r²SCAN run on beta-Cu2P2O7 (space group C2/m) finished: Cu 3d orbital occupancy per atom = 9.2, VBM-referenced center of mass of the occupied Cu 3d partial DOS = -1.78 eV, P 3p orbital occupancy per atom = 1.1, VBM-referenced center of mass of the occupied P 3p partial DOS = -6.36 eV, O 2p orbital occupancy per atom = 5.1, VBM-referenced center of mass of the occupied O 2p partial DOS = -3.90 eV
r2SCAN+U run on triclinic Li2CrV(P2O7)2 (space group P1) finished: Cr 3d orbital occupancy per atom = 4.0, VBM-referenced center of mass of the occupied Cr 3d partial DOS = -3.00 eV, V 3d orbital occupancy per atom = 3.0, VBM-referenced center of mass of the occupied V 3d partial DOS = -2.16 eV, P 3p orbital occupancy per atom = 1.1, VBM-referenced center of mass of the occupied P 3p partial DOS = -6.86 eV
r²SCAN run on tetragonal BaGe2P2 (space group P4_2mc) finished: Ba 5p orbital occupancy per atom = 6.0, VBM-referenced center of mass of the occupied Ba 5p partial DOS = -13.52 eV, Ge 4s orbital occupancy per atom = 1.3, VBM-referenced center of mass of the occupied Ge 4s partial DOS = -9.18 eV, Ge 4p orbital occupancy per atom = 2.6, P 3p orbital occupancy per atom = 4.1
r2SCAN+rVV10 run on La4SnS3 (space group I4/mmm) finished: La 5d orbital occupancy per atom = 2.0, La 4f orbital occupancy per atom = 0.2, band center ε_4f − E_F of occupied La states = -2.26 eV, Sn 5s orbital occupancy per atom = 1.3, band center ε_5s − E_F of occupied Sn states = -7.17 eV, Sn 5p orbital occupancy per atom = 2.8
r2SCAN+U run on cubic TiGeF6 (space group Fm-3m) finished: Ti 3d orbital occupancy per atom = 1.7, VBM-referenced center of mass of the occupied Ti 3d partial DOS = -4.86 eV, Ge 4s orbital occupancy per atom = 1.9, VBM-referenced center of mass of the occupied Ge 4s partial DOS = -3.88 eV, Ge 4p orbital occupancy per atom = 0.7, VBM-referenced center of mass of the occupied Ge 4p partial DOS = -5.18 eV
r²SCAN run on Nb5Ir4Zn (space group P4/mmm) finished: Nb 4d orbital occupancy per atom = 4.3, band center ε_4d − E_F of occupied Nb states = -2.53 eV, Ir 5d orbital occupancy per atom = 7.9, band center ε_5d − E_F of occupied Ir states = -3.24 eV, Zn 3d orbital occupancy per atom = 9.9, band center ε_3d − E_F of occupied Zn states = -7.15 eV
r²SCAN run on orthorhombic Ta3Ag intermetallic (space group Cmmm) finished: Ta 5d orbital occupancy per atom = 4.1, band center ε_5d − E_F of occupied Ta states = -1.83 eV, Ag 4d orbital occupancy per atom = 9.7, band center ε_4d − E_F of occupied Ag states = -5.23 eV
r²SCAN run on tetragonal BaPd2InGa intermetallic (space group P4/nmm) finished: In 5p orbital occupancy per atom = 2.2, band center ε_5p − E_F of occupied In states = -2.33 eV, Ga 4s orbital occupancy per atom = 1.4, band center ε_4s − E_F of occupied Ga states = -6.18 eV, Ga 4p orbital occupancy per atom = 2.1, band center ε_4p − E_F of occupied Ga states = -2.68 eV